{"formula": "Ti2Sm2O5S2", "sg": "I4/mmm, no. 139", "xc": "optB86b-vdW", "unit cell volume (Z = 2) [Å³]": 335.7}